DFT results

Task: estimate the r2SCAN result for CsTlIn2I4 (P2/m) (+0.5% uniaxial strain along [010]).
Answer: longest distance from In to its first shell of neighbours 3.600 Å and mean transverse strain -0.199 %

Q: What does r2SCAN give for Ba2AuIn3 (Cm) (+3% biaxial strain in the (001) plane)?
A: The longest distance from In to its first shell of neighbours is 3.259 Å and the strain normal to the (001) plane is -2.467 %.